Yb3La3Sb4 (space group No. 129) by r²SCAN -> magnetic moment 0.00 μB per formula unit